According to r2SCAN, ScMg3Au2 [Pmc21] has a cell volume (Z = 2) of 236.6 Å³ and a volume per atom of 19.72 Å³.